DFT results

| Compound | Space group | Functional | Spin moment of W [μB] |
|---|---|---|---|
| WTe2 | Pmn21 | rVV10 | 0.00 |